G-phase Al<sub>16</sub>Co<sub>7</sub>Zr<sub>6</sub> by EAM (force field) => cell volume V (116 atoms) 1888 Å³
Sc2MgHf [Pmm2] by r2SCAN => cell volume 93.68 Å³, number of formula units Z 1
trigonal ordered SnS<sub>1.25</sub>Se<sub>0.5</sub>Te<sub>0.25</sub> [P3m1] by rev-vdW-DF2 => volume of the unit cell 298.2 Å³, number of atoms in the cell 12, volume per atom 24.85 Å³
orthorhombic MgGaInO<sub>4</sub> [Imma] by r2SCAN+D4 => volume of the unit cell (Z = 4) 321.5 Å³